Formula, Symmetry, Theory, Remark, Result
monoclinic CeP₇, "P2₁/c, monoclinic", DFT-r2SCAN, -, ⟨V_Bader⟩(Ce) 21.2 Å³; ⟨V_Bader⟩(P) 20.1 Å³
BaO₂(001) on a CeO₂(110) substrate, -, r2SCAN+rVV10 with HSE06 band edges, -, valence band discontinuity ΔE_v (positive if higher in BaO₂) 0.803 eV; conduction band discontinuity ΔE_c (positive if higher in BaO₂) 1.18 eV
Sc4P3Te, P63/mmc, DFT-r2SCAN, -, enthalpy of formation -1.67 eV atom⁻¹
orthorhombic ZnAu₂SrGe, "Imm2, orthorhombic", DFT-r2SCAN, -, interband contribution to ε_2 at 3 eV 10; interband contribution to ε_2 at 5 eV 5.0
non-crystalline Si₀.₆₁Zr₀.₃₉O₂, -, r2SCAN+rVV10, a learned potential made the glass, material density 3.36 g/cm³
Mg3Y4Sn, R-3m, DFT-r2SCAN, -, length of lattice vector a 5.336 Å; c lattice constant 26.16 Å; D_calc 4.227 g/cm³; mean NN distance 3.218 Å
SiH, P-3m1, r2SCAN and r2SCAN+rVV10, -, "ω_LO,max 2185 cm-1"
tetragonal CuAu₄Si, "P4/mmm, tetragonal", PET-OMat-S (machine-learned potential), -, enthalpy of formation 0.03 eV atom⁻¹